Simulation summary

At the r2SCAN level, Al2Ga3InN4P2 in C2 shows an energy of mixing ΔE_mix (reference states: Ga2AlN2P and In2AlN2P, both in space group Imm2) of 8.406 meV/atom.